{"compound": "In2Au3La", "space_group": "P6_3/mmc", "method": "r²SCAN", "net magnetic moment [μB/formula unit]": 0.00}
{"compound": "protactinium tetrachloride (PaCl4)", "space_group": "I4_1/amd", "method": "r²SCAN+rVV10", "net magnetic moment [μB/formula unit]": 0.00}
{"compound": "GaMoOI4", "space_group": "C2", "method": "HSE06", "remark": "another spin order may be lower", "net magnetic moment [μB/formula unit]": 1.00}
{"compound": "LuUO4", "space_group": "R-3m", "method": "r²SCAN+rVV10", "net magnetic moment [μB/formula unit]": 0.00}
{"compound": "NiSc2SiO6", "space_group": "R-3", "method": "PBEsol+U", "remark": "another spin order may be lower", "net magnetic moment [μB/formula unit]": 2.0}
{"compound": "ZnZr5Sb2", "space_group": "C2", "method": "r²SCAN+rVV10", "net magnetic moment [μB/formula unit]": 0.00}
{"compound": "IrK4O5", "space_group": "I4", "method": "r²SCAN", "net magnetic moment [μB/formula unit]": 0.00}
{"compound": "Al6IrFe5", "space_group": "Cmmm", "method": "r²SCAN", "net magnetic moment [μB/formula unit]": 0.00}
{"compound": "Ga4CaBaO8", "space_group": "Imm2", "method": "r²SCAN", "net magnetic moment [μB/formula unit]": 0.00}
{"compound": "γ′-PdFe3N", "method": "HSE03", "net magnetic moment [μB/formula unit]": 9.00}
{"compound": "Ni5PdPtFe", "space_group": "P4/mmm", "method": "rSCAN", "remark": "another spin order may be lower", "net magnetic moment [μB/formula unit]": 7.03}
{"compound": "CoLaN3", "space_group": "P2_1/c", "method": "r²SCAN", "net magnetic moment [μB/formula unit]": 0.00}